DFT results

Formula, Space group, Case, Method, Remark, Effective mass of electrons [m0]
Hg2BrF2, "P-1, #2", -, r2SCAN+rVV10, -, 0.91
LaGaTe2, "Pmc2_1, #26", -, DFT-LDA, -, 0.59
Cs2UO4, Cmmm, -, AM05, doubtful, 5.73
ordered Mg0.5Cd0.25Zn0.25Te, "P-42m, #111", -, PBEsol+U, -, 0.12
C6HF2N3O6, C2, -, r2SCAN+D3(BJ), -, 4.44
LiCaRhH6, "F-43m, #216", -, r2SCAN meta-GGA, -, 0.51
C16H17NO5, "P-1, #2", -, r2SCAN+rVV10, -, 5.40
PbYF5, "C2/c, #15", -, r2SCAN meta-GGA, -, 0.81
C20H14S2, "P2_1/c, #14", 1 GPa, rVV10, -, 1.74
Cs3CeBi2S6, C2/m, -, r2SCAN+rVV10, -, 0.88
SiGeO4, I-4, -, HSEsol, -, 0.53
AgPu2O8, "C2/m, #12", -, r2SCAN meta-GGA, -, 1.30
P2TeO7, P-1, -, r2SCAN meta-GGA, -, 1.30
SrGeS2, "Pm, #6", -, MS1, -, 0.53
Ba3BPS7, "Pnma, #62", -, r2SCAN+rVV10, -, 0.94
Sr2GeSe3, "C2/c, #15", -, r2SCAN+rVV10, -, 0.51
Li2NdErSe4, P2/m, -, r2SCAN meta-GGA, -, 0.47
AsOF, "P2_1, #4", under biaxial strain of -0.5% in the (010) plane, PBEsol+D3(BJ), -, 1.10
C6H14N2, "P2_1/c, #14", -, HSE06+D3, -, 1.16
NaEu(SeO4)2, "P-1, #2", -, r2SCAN meta-GGA, -, 33.00
ordered Ca2ZnSb0.5As0.5Bi, "Cm, #8", -, r2SCAN+D3(BJ)-ATM, -, 0.32
CdMnIn4Se8, P-4, -, r2SCAN+rVV10, -, 0.18
CdPb2ZnO4, Imm2, at 2.5 GPa, DFT-LDA, -, 0.23
strontium difluoride, "P-62m, #189", -, r2SCAN meta-GGA, -, 0.59